First-principles data

Formula & Space group & Method & Remark & Result \\
\hline
AlSi$_{6}$ & Imma, no. 74 & DFT-r2SCAN & - & cell volume V (84 atoms) 1687 Å³ \\
wurtzite HgS & P63mc & DFT-PBEsol & - & cell volume V 101.5 Å³; number of atoms in the cell 4 \\
HfZrS$_{3}$Se & P3m1, no. 156 & PBE+D3(BJ) & - & cell volume V 133.9 Å³; number of formula units Z 1 \\
LaRuP & I4$_{1}$md, no. 109 & DFT-r2SCAN & - & unit cell volume (Z = 4) 246.7 Å³ \\
Mn$_{2}$OSe & Fdd2, no. 43 & DFT-PBEsol & doubtful: it relaxed to a cell whose proportions differ from the given one's by over 8% & conventional cell volume (32 atoms) 508.5 Å³ \\
Li$_{3}$IrAl$_{2}$ & R3m, no. 160 & DFT-r2SCAN & - & conventional cell volume (hexagonal axes, 36 atoms) 575.3 Å³; volume per atom 15.98 Å³ \\
AsTaO$_{4}$ & Cmmm, no. 65 & DFT-PBE & - & unit cell volume (Z = 2) 148.7 Å³; volume per atom 12.39 Å³ \\
Cu$_{7}$MgGe$_{8}$O$_{24}$ & P2/m, no. 10 & DFT-PBEsol & - & unit cell volume 494.8 Å³; number of atoms in the cell 40; volume per atom 12.37 Å³ \\
Pd$_{3}$AuCu & C2/c, no. 15 & SevenNet-0 (machine-learned potential) & - & cell volume V (Z = 4) 306.5 Å³; volume per atom 15.33 Å³ \\
V$_{2}$Mo$_{2}$O$_{11}$ & P1, no. 1 & r²SCAN+U & - & unit-cell volume 394.5 Å³; number of formula units Z 2 \\
beta-LiGaO$_{2}$ & - & r²SCAN+U & - & unit cell volume (Z = 4) 171.5 Å³; volume per atom 10.72 Å³ \\
InAlPBi & R3m, no. 160 & DFT-PBEsol & - & cell volume (hexagonal axes, Z = 3) 337.1 Å³ \\
MnFeNi4Rh2 & I4/mmm & DFT-r2SCAN & - & unit-cell volume 192.2 Å³; number of formula units Z 2; volume per atom 12.01 Å³ \\
ZrAs & Fm$\bar{3}$m, no. 225 & DFT-PBEsol & - & unit-cell volume 157.5 Å³; number of formula units Z 4; volume per atom 19.69 Å³ \\
Hf(CN2)2 & I4/mmm & DFT-HSE06 & - & unit cell volume 153.3 Å³; number of formula units Z 2 \\
Sr$_{4}$AlGa$_{3}$Si$_{4}$H$_{4}$ & P3m1, no. 156 & DFT-PBEsol & - & unit-cell volume 290.7 Å³; number of formula units Z 1 \\
ZrTaOsIr & Pmmm, no. 47 & DFT-PBE & - & cell volume V 349.4 Å³; number of formula units Z 5 \\
C$_{5}$H$_{4}$OS$_{2}$ & P2$_{1}$, no. 4 & revPBE+D3 & - & unit-cell volume (24 atoms) 293.5 Å³ \\
BaCd$_{2}$Pd & Cmcm, no. 63 & DFT-PBEsol & - & conventional cell volume 401.4 Å³; number of formula units Z 4; volume per atom 25.09 Å³ \\
Hf$_{6}$VSb$_{2}$ & P$\bar{6}$2m, no. 189 & DFT-r2SCAN & - & unit cell volume 190.2 Å³; number of atoms in the cell 9; volume per atom 21.13 Å³ \\
Y$_{3}$Ni$_{4}$B$_{4}$C$_{3}$ & I4/mmm, no. 139 & DFT-r2SCAN & - & unit-cell volume (28 atoms) 320.9 Å³ \\
CuTiTaO$_{5}$ & C2/m, no. 12 & DFT-r2SCAN & - & volume of the conventional unit cell (Z = 4) 459.5 Å³ \\
cubic Laves phase SrIr$_{2}$ & - & DFT-PBE & - & unit cell volume 465.8 Å³; number of formula units Z 8 \\
zinc-blende GaP & F$\bar{4}$3m, no. 216 & PET-OMat-S+D3(BJ) (machine-learned potential) & - & unit cell volume (8 atoms) 161.4 Å³ \\
AlSiO$_{3}$ & P$\bar{3}$1m, no. 162 & HISS & - & unit-cell volume 106.1 Å³; number of atoms in the cell 10 \\
Cd$_{8}$Te$_{7}$S & P$\bar{4}$2m, no. 111 & r²SCAN+rVV10 & - & unit cell volume 535.4 Å³; number of formula units Z 1 \\
Ta$_{3}$HfV$_{2}$C$_{6}$ & P4mm, no. 99 & PET-OMat-S (machine-learned potential) & - & conventional cell volume (12 atoms) 129.8 Å³ \\
theta-Al2Cu & I4/mcm & DFT (LDA) & - & cell volume V (12 atoms) 168.0 Å³; volume per atom 14.00 Å³ \\
Tl$_{2}$BaO$_{4}$ & Fd$\bar{3}$m, no. 227 & DFT-r2SCAN & - & volume of the conventional unit cell (56 atoms) 985.6 Å³; volume per atom 17.60 Å³ \\
TiSi$_{3}$C$_{4}$ & P$\bar{4}$m2, no. 115 & GFN1-xTB (tight binding) & - & conventional cell volume (8 atoms) 90.52 Å³ \\
Sr3(BO3)P & P63/mmc & DFT-r2SCAN & - & unit cell volume (16 atoms) 305.6 Å³ \\
YN & P6$_{3}$/mmc, no. 194 & revPBE0 & - & unit cell volume 68.60 Å³; number of atoms in the cell 4 \\